Simulation summary

orthorhombic CaF6HgZn (Imm2, #44) / GGA-PBEsol / cell volume V 226.8 Å³ / number of formula units Z 2 / volume per atom 12.60 Å³
tetragonal Cd2Hg (I4/mmm, #139) / r²SCAN+rVV10 / unit cell volume 132.5 Å³ / number of formula units Z 2
cubic H2Pr (Fm-3m, #225) / PBE+D3 / unit cell volume 167.2 Å³ / number of formula units Z 4
ZnCdHgS3 (Cc) / PET-OMat-S (machine-learned potential) / cell volume (24 atoms) 581.5 Å³
ScNi2Si (P63/mmc) / r²SCAN / cell volume V 108.8 Å³ / number of formula units Z 2 / volume per atom 13.60 Å³
V2B3 (Cmcm) / r²SCAN / volume of the conventional unit cell 164.6 Å³ / number of formula units Z 4
tetragonal C4HfNZr4 (I4/mmm, #139) / GGA-PBEsol / cell volume V (Z = 2) 249.4 Å³
tetragonal Al7Rh (P4/mmm, #123) / GGA-PBEsol / unit cell volume (Z = 1) 121.9 Å³ / volume per atom 15.23 Å³